formula & symmetry & system & functional & result \\
\hline
Mo$_2$BC & Amm2 & - & r2SCAN & lowest optical phonon at the zone centre (negative if imaginary) 200.9 cm⁻¹ \\
AlGaO2Cl2 & Pmm2 & - & SevenNet-l3i5+D3(BJ) (machine-learned potential) & lowest optical phonon at the zone centre (negative if imaginary) 105.1 cm⁻¹ \\
VPdNi$_2$Ge$_2$ & P4mm & - & PBEsol & lowest optical phonon at the zone centre (negative if imaginary) 97.82 cm⁻¹ \\
YGaH6 & R-3m & - & vdW-DF2 & lowest optical phonon at the zone centre (negative if imaginary) -718.1 cm⁻¹ \\
ordered Pd$_2$In$_{0.5}$Ga$_{0.5}$Al$_2$ & C2/m & at 6 GPa & MACE-MPA-0 (machine-learned potential) & lowest optical phonon at the zone centre (negative if imaginary) 45.77 cm⁻¹ \\
Ti$_2$SiAsTe$_2$ & P-4m2 & - & HSE06+D3(BJ) & lowest optical phonon at the zone centre (negative if imaginary) 84.95 cm⁻¹ \\
HfPtS$_4$ & P-3m1 & -2% biaxial strain in the (0001) plane & rVV10 & lowest optical phonon at the zone centre (negative if imaginary) 26.03 cm⁻¹ \\
tetragonal SiS$_2$ & - & +1.6% biaxial strain in the (110) plane & PBEsol & lowest optical phonon at the zone centre (negative if imaginary) 109.5 cm⁻¹; mean lattice thermal conductivity at 300 K 10.53 W/(m K); lattice thermal conductivity across the c axis at 300 K 9.393 W/(m K); lattice thermal conductivity along the c axis at 300 K 12.80 W/(m K); mean lattice thermal conductivity at 300 K with a single isotope of each element 10.69 W/(m K) \\